compound; space group; functional; width of the Fermi-level window between the doping limits [eV]
BaSb2Se4; P21/c; derived from HSE06, and from the study of doping limits (r2SCAN+rVV10, against HSE06's band edges); 1.24